Computed values

Compound & Space group & Case & Functional & Result \\
\hline
tetragonal NiCo$_2$V & P4/mmm & - & r2SCAN & hyperbolic bandwidth 0.00 eV; average interband ε₂ between 800 and 2500 nm 49 \\
monoclinic Sn$_3$Ti$_2$S$_5$Se$_5$ & Cm & ε$_{biax}$ = +3% in the (001) plane & r²SCAN+D3(BJ) & distance from titanium to the furthest atom in its first coordination sphere 2.771 Å; lattice strain perpendicular to the (001) planes -2.468 % \\
CrRh2O6 & P42/mnm & - & r2SCAN & calculated band-gap energy 0.00 eV \\
monoclinic HgMg$_2$Te$_3$ & Cc & - & HSEsol & volume per atom 33.3 Å3/atom \\
tetragonal Li$_2$CaGeO$_4$ (lithium calcium germanate) & I-42m & start: HSE06 & GW (G₀W₀@HSE06) & calculated band-gap energy 7.68 eV \\
ScAl2Ge2 & P-3m1 & - & r2SCAN & wavelength at the reflectance minimum 500 nm; reflectivity at the dip wavelength 46 % \\
monoclinic Au$_2$ZnF$_{12}$ & C2/c & - & r2SCAN & K$_0$ 30 GPa \\
anatase-type TiO$_2$(101) with a Sb(0001) overlayer & - & - & r²SCAN+rVV10 with HSE06 band edges & Schottky barrier to the conduction band 0.375 eV \\